Calculated properties

## YAuTe2 [Cm]
r2SCAN+rVV10 results
effective mass of electrons: 0.65 m0

## IrPSe [Pca2₁]
r²SCAN results
effective mass of electrons: 0.65 m0